crystal & symmetry & case & functional & remark & result \\
\hline
CaPdAu$_3$ & Cmcm & - & DFT (r2SCAN) & elastically unstable & elastic constant (C44) -36.4 GPa; elastic constant (C55) 22.7 GPa; elastic constant (C66) 27.6 GPa \\
ThNBr & P4/nmm & holes & HSE06 + spin-orbit coupling & - & highest power factor over relaxation time (300 K) 36 ×10¹⁰ W/(m K² s); highest power factor over relaxation time (600 K) 69 ×10¹⁰ W/(m K² s); highest power factor over relaxation time (900 K) 84 ×10¹⁰ W/(m K² s) \\
YPtB$_4$ & I4/mmm & - & DFT (r2SCAN) & - & interband ε2 (0.5 eV) 41; interband ε2 (0.75 eV) 28; interband ε2 (1 eV) 27; interband ε2 (1.25 eV) 21; interband ε2 (1.5 eV) 18; interband ε2 (2 eV) 15 \\
TmMo6S8 & R-3 & - & DFT (r2SCAN) & - & states at the Fermi level per eV per atom of its element (Tm 5d) 0.13; states at the Fermi level per eV per atom of its element (Mo 4d) 0.63; states at the Fermi level per eV per atom of its element (S 3p) 0.17 \\